DFT results

CsNaCeF6 [P-31c] by DFT-r2SCAN -> absolute value of the nuclear quadrupole coupling constant of sodium 0.503 MHz, highest NQR transition frequency for Na 0.252 MHz, principal EFG component Vzz at the Ce site 6.75 ×10²¹ V/m², quadrupole asymmetry parameter for cerium 0.00, principal EFG component Vzz at the F site 2.16 ×10²¹ V/m², quadrupole asymmetry parameter for fluorine 0.03
CaZn2Sb2 [P-3m1], electrons as charge carriers by r2SCAN + spin-orbit coupling (remark: The undoped crystal's own electrons and holes change the coefficient by 10 μV/K or more up to 10¹⁹ per cm³ at 300 K, up to 10¹⁹ at 600 K and up to 10²⁰ at 900 K, and the second set's often at heavier doping and lower temperature too. Those values hang on the overlap, and on giving electrons and holes the same relaxation time. r2SCAN can close a real gap. HSE06 gives these bands a gap of 0.27 eV) -> Seebeck coefficient at room temperature and a carrier concentration of 1e+18 cm⁻³ -91 uV/K, Seebeck coefficient at room temperature and a carrier concentration of 1e+19 cm⁻³ -136 uV/K, Seebeck coefficient at room temperature and a carrier concentration of 1e+20 cm⁻³ -81 uV/K, Seebeck coefficient at room temperature and a carrier concentration of 1e+21 cm⁻³ -28 uV/K
F-43m BN(110) on Fm-3m Pt(100) by r2SCAN+rVV10 (remark: an idealized interface; this method failed its lab check) -> inverse interface capacitance 1/Ci (ions frozen) -1.6 m²/F, excess equivalent oxide thickness Δteq at fixed ionic positions -0.6 Å
La2RuPtSi6 [Amm2] by DFT-PBEsol -> mean interatomic distance between ruthenium and its 5 nearest neighbouring atoms 2.347 Å
NbRh5Ga4 [P4/mmm] by DFT-r2SCAN -> elastic modulus c11 352 GPa, elastic modulus c12 142 GPa, elastic modulus c13 165 GPa, elastic modulus c33 335 GPa, elastic modulus c44 104 GPa, elastic modulus c66 85.1 GPa
SrPtIn [Pnma], dilute Cr impurity by DFT-r2SCAN (remark: it replaces In) -> solution energy referenced to the solute chemical potential at saturation 0.87 eV, volume change -4.3 Å³ per solute atom, magnetic moment m of the solute 3.8 μB
NbNiAuAl [P4mm] by DFT-r2SCAN -> absorption cross section per unit volume of a small sphere in water from 400 to 700 nm 15 μm²/μm³, absorption cross section per unit volume of a small sphere in water from 700 to 1350 nm 7.1 μm²/μm³
Cs2Hg(NO3)2 [C2/m] by DFT-r2SCAN -> effective mass of electrons along the crystallographic b axis 1.3 m_0, effective electron mass at 6° to the c direction 2.0 m_0, effective electron mass at 6° to the a* axis 2.5 m_0
Chevrel phase LiMo6Se8 (21-31) surface [R-3] by DFT-r2SCAN (remark: perhaps lowered by a distortion) -> surface energy 0.38 J m-2
NiThN2 [P4/mmm] by DFT-r2SCAN -> heat of formation -1.06 eV/atom
ordered Ba0.5Ca0.5S [R-3m], biaxially strained by +1.6% in the (0001) plane, cell otherwise fixed by DFT-HSE06 -> computed minimum vertical band gap 3.599 eV, strain energy 4.962 meV per atom, mean biaxial stress (tension positive) 1.733 GPa
MgMnSe2 [R3m] by r2SCAN+rVV10 -> electron band mass 2.00 m_0